Formula & Space group & Functional & Remark & Magnetic moment per formula unit [μB] \\
\hline
Re₄STe₇ & P3m1 & LDA & doubtful & 0.05 \\
Cd₂SeS & P2₁3 & r2SCAN+rVV10 & - & 0.00 \\
ScInTe₂ & R-3m & r2SCAN+rVV10 & - & 0.00 \\
CrV₂NbN₄ & R3m & LDA & another spin order may be lower & 2.13 \\
Ru₂Co₃Ni₃ & P-4m2 & MS2 & another spin order may be lower & 9.53 \\
TiCoPdCu & P4mm & r²SCAN & - & 0.00 \\
Sr₂Ag₆In & P-3m1 & revTPSS & - & 0.00 \\
Mg₃ZnIn₈S₁₆ & P2/m & r2SCAN+rVV10 & - & 0.00 \\
BiCd₂I₇ & C2 & r2SCAN+rVV10 & - & 0.00 \\
CaGaSb2 & R-3m & r²SCAN & - & 0.00 \\
HgUO₄ & P2₁/c & r²SCAN & - & 0.00 \\
NiPt3Si4 & P21/m & LDA & - & 0.00 \\